Simulation summary

Cu3Au3Ga2 (R32) by r2SCAN → copper 3d density of states at the Fermi energy per eV per copper atom 0.090, gold 5d density of states at the Fermi energy per eV per gold atom 0.079, gallium 4s density of states at the Fermi energy per eV per gallium atom 0.080, gallium 4p density of states at the Fermi energy per eV per gallium atom 0.40
ζ-V4C3 by r2SCAN → vanadium 3d density of states at the Fermi energy per eV per vanadium atom 0.89, carbon 2p density of states at the Fermi energy per eV per carbon atom 0.089